DFT results

DFT-r2SCAN run on GeHf₂Te₃ (P3̄m1, #164) finished: unit cell volume (Z = 1) = 155.6 Å³
r2SCAN+D3(BJ)+SOC run on Ba₂CdB₂O₆ (C2/m, #12) finished: unit cell volume (Z = 2) = 296.3 Å³, volume per atom = 13.47 Å³
rev-vdW-DF2 run on strontium bismuth sulfide SrBi₂S₄ (Cmcm, #63) finished: unit cell volume (Z = 4) = 734.0 Å³, volume per atom = 26.21 Å³
DFT-r2SCAN run on rubidium cadmium indium chloride RbCdInCl₆ (P312, #149) finished: unit cell volume (Z = 1) = 285.1 Å³
DFT-PBEsol run on Hf₄C₃O (R3̄m, #166) finished: unit cell volume (hexagonal axes) = 291.7 Å³, number of formula units Z = 3, volume per atom = 12.15 Å³
revPBE+D3(BJ) run on Al₃PAs₂ (P3m1, #156) finished: unit cell volume (6 atoms) = 128.3 Å³, volume per atom = 21.39 Å³
DFT-PBEsol run on cesium rubidium sulfide CsRbS (P4₂/mmc, #131) finished: unit cell volume (Z = 2) = 243.6 Å³
r2SCAN+rVV10 run on Pt₂SeBr₂ (Immm, #71) finished: unit cell volume = 508.0 Å³, number of formula units Z = 4
DFT-r2SCAN run on Ga₃Al₄P₆As (R3m, #160) finished: unit cell volume (hexagonal axes, Z = 3) = 870.4 Å³, volume per atom = 20.72 Å³
optB88-vdW run on NbAg intermetallic (Cmmm, #65) finished: unit cell volume (4 atoms) = 70.40 Å³
DFT-r2SCAN run on niobium titanium molybdenum nitride NbTi₂Mo₃N₆ (P3m1, #156) finished: unit cell volume = 119.5 Å³, number of formula units Z = 1, volume per atom = 9.960 Å³
PET-MAD-S 1.6 (machine-learned potential) run on In₅AlP₄As₂ (Cm, #8) finished: unit cell volume (24 atoms) = 615.8 Å³
DFT-HSE06 run on GaInPAs (I-4m2) finished: unit cell volume = 777.8 Å³, number of atoms in the cell = 32, volume per atom = 24.31 Å³
r2SCAN+U run on ZnVP₂O₇ (P1̄, #2) finished: unit cell volume = 244.4 Å³, number of atoms in the cell = 22
DFT-r2SCAN run on Ba3Sc4O9 (R-3c) finished: unit cell volume (hexagonal axes) = 1383 Å³, number of atoms in the cell = 96
AM05 run on TiNb₂V intermetallic (F4̄3m, #216) finished: unit cell volume = 259.5 Å³, number of atoms in the cell = 16, volume per atom = 16.22 Å³
DFT-PBEsol run on ThHS (P4/nmm, #129) finished: unit cell volume = 95.46 Å³, number of formula units Z = 2
MACE-MPA-0 (machine-learned potential) run on In₄Pb intermetallic (P3̄m1, #164) finished: unit cell volume (Z = 1) = 142.4 Å³
optB88-vdW run on CdO (F-43m) finished: unit cell volume (8 atoms) = 135.7 Å³
vdW-DF2 run on LaAuGa₂ intermetallic (Cmcm, #63) finished: unit cell volume = 387.9 Å³, number of atoms in the cell = 16, volume per atom = 24.24 Å³
LDA+U run on NiTiO₂Br₂ (Pmm2, #25) finished: unit cell volume (6 atoms) = 102.2 Å³, volume per atom = 17.04 Å³
DFT-r2SCAN run on Ag₂AlAsS₄ (P1, #1) finished: unit cell volume (8 atoms) = 181.2 Å³
DFT-r2SCAN run on lead zinc oxide PbZnO₂ (Pnnm, #58) finished: unit cell volume = 865.4 Å³, number of formula units Z = 12
r2SCAN+rVV10 run on C₆H₅AgN₂O₂S (P2₁/c, #14) finished: unit cell volume (68 atoms) = 691.6 Å³
PBEsol+D3(BJ) run on barium bismuth sulfide Ba₃Bi₂S₈ (P3̄m1, #164) finished: unit cell volume (Z = 1) = 352.9 Å³
MACE-MPA-0 (machine-learned potential) run on zirconium niobium nitride Zr₄NbN₅ (I4/mmm, #139) finished: unit cell volume (20 atoms) = 240.1 Å³
DFT-r2SCAN run on copper iron cobalt germanide CuFeCoGe₂ (Pmma, #51) (remark: doubtful: the cells may be in different spin or electronic states, so their differences needn't come from the stated change) finished: unit cell volume = 125.4 Å³, number of atoms in the cell = 10
DFT-r2SCAN run on cesium magnesium hydride CsMgH₃ (P6₃/mmc, #194) finished: unit cell volume = 183.8 Å³, number of atoms in the cell = 10
DFT-PBEsol run on CsRb3Gd4Se8 (R-3m) finished: unit cell volume (hexagonal axes) = 1474 Å³, number of atoms in the cell = 48, volume per atom = 30.71 Å³
DFT (LDA) run on Cs₃BS₂O (Pm, #6) finished: unit cell volume (14 atoms) = 589.7 Å³
DFT-r2SCAN run on Ti₃Ta₄ intermetallic (P6/mmm, #191) finished: unit cell volume (Z = 1) = 124.0 Å³, volume per atom = 17.71 Å³
DFT-PBE run on In₃Al₃P₃Sb₂As (Pmm2, #25) finished: unit cell volume (Z = 1) = 320.7 Å³